DFT results

formula, symmetry, functional, volume of the conventional unit cell [Å³], number of formula units Z, volume per atom [Å³]
SrLaIr2P2, P-3m1, vdW-DF3-opt2, 126.4, 1, 21.06